GaIn₇P₄As₄ (Pmm2, orthorhombic) | PBE | conventional cell volume 435.7 Å³ | number of formula units Z 1
GaFe₄Co₈Si₃ (Pm3̄m, cubic) | r2SCAN-L | conventional cell volume (Z = 1) 178.4 Å³
AuAg₃Ca₃ (R3̄, rhombohedral) | r2SCAN | conventional cell volume (hexagonal axes, Z = 6) 1020 Å³ | volume per atom 24.28 Å³
TlFeCO₆Se (R3, rhombohedral) | r2SCAN+U+rVV10 | conventional cell volume (hexagonal axes, 30 atoms) 421.2 Å³